Computed values

Calculations on Cu_i in ordered Mg0.25Hg0.5Cd0.25Se (#121) with the study of a defect (r2SCAN+rVV10, against HSE06's band edges) yield a defect formation energy E_f (EF at midgap, most favorable chemical potentials) of 0.31 eV and a formation energy of the interstitial with the Fermi level at midgap, referenced to the pure element of 0.31 eV.

Calculations on Cs3Mo2I9 (#194) with r2SCAN+U+rVV10 yield a conduction-band effective mass of 1.90 m_e.

With r2SCAN+rVV10, we obtain for ordered Sr0.5Ca2.5P2 (#12) an electron density-of-states effective mass of 1.2 m_e, an effective density of states at the conduction band edge at 300 K of 3.3e+19 cm⁻³, an E_CB2 − E_CB1 of 0.61 eV, a hole mass of 0.76 m_e, an effective hole mass for density of states calculations of 1.2 m_e and an effective valence band density of states (300 K) of 3.3e+19 cm⁻³.

With r2SCAN+rVV10 and r2SCAN, we obtain for K2SmP2S7 (#5) an effective e33 along the optimum direction of 0.16 C/m², a maximum longitudinal piezoelectric coefficient d33* of 3.5 pC/N, a largest longitudinal piezoelectric voltage constant of 44.0 mV m/N, a max. coupling kt² of 0.6 %, a maximum thickness-shear electromechanical coupling coefficient k² of 0.7 % and a maximum effective transverse piezoelectric stress constant of a clamped thin film of 0.10 C/m².